Computed values

Ti$_{3}$TaGe$_{2}$C$_{2}$ (P3m1); r2SCAN meta-GGA; unit cell volume: 107.8 Å³; number of atoms in the cell: 8
lanthanum tantalum carbide (LaTaC$_{2}$) (R$\bar{3}$m); r2SCAN+rVV10; unit cell volume (hexagonal axes, Z = 3): 173.9 Å³
lutetium chromium oxide (LuCrO$_{3}$) (R3c); r2SCAN+U; volume of the unit cell (hexagonal axes, Z = 6): 332.7 Å³
CeNi$_{2}$SiGe (I4mm); DFT (PBE); conventional cell volume (Z = 2): 161.4 Å³
copper zirconium nitride (CuZr$_{2}$N$_{3}$) (P6$_{3}$/mmc); r2SCAN meta-GGA; unit cell volume (Z = 2): 158.6 Å³
L12 Ni$_{3}$In; HSE06 hybrid DFT; cell volume V: 51.69 Å³; number of atoms in the cell: 4
β-Ag$_{2}$MoO$_{4}$; r2SCAN meta-GGA; volume of the unit cell: 803.9 Å³; number of formula units Z: 8
titanium tantalum silicide (Ti$_{3}$Ta$_{3}$Si$_{4}$) (Amm2); MS1; unit cell volume (Z = 2): 305.5 Å³; volume per atom: 15.27 Å³